## Ba<sub>5</sub>Sb (C2/m)
DFT-r2SCAN results
average Bader charge of Ba: 0.40 e
average Bader charge of Sb: -2.01 e

## V3N (P6322)
DFT-PBEsol results
remark: without LO-TO splitting
highest optical phonon frequency at Γ: 712 cm-1